First-principles data

crystal; space group; functional; result
AgAs3; R-3m, #166; r2SCAN+rVV10; unit-cell volume (hexagonal axes, 12 atoms) 232.6 Å³
Ti2PbBaO6; I4mm, #107; DFT (r2SCAN); "unit-cell volume 260.6 Å³; number of formula units Z 2"
PbAg2Pd3; Cmmm, #65; OFR2; "unit-cell volume 200.4 Å³; number of formula units Z 2; volume per atom 16.70 Å³"
Mg2SiGeSb4; I-4, #82; DFT (r2SCAN); "unit-cell volume 493.1 Å³; number of formula units Z 2"
ZrTiTe4; P2/m; HSE06+D3(BJ); "unit-cell volume 156.5 Å³; number of formula units Z 1"
CeCaBr6; C2/m, #12; r2SCAN+rVV10; unit-cell volume (16 atoms) 547.4 Å³
W6VTa3; P21/m, #11; DFT (r2SCAN); unit-cell volume (20 atoms) 323.0 Å³
MoW2NbSe8; P3m1, #156; GFN1-xTB (tight binding); "unit-cell volume 225.1 Å³; number of formula units Z 1"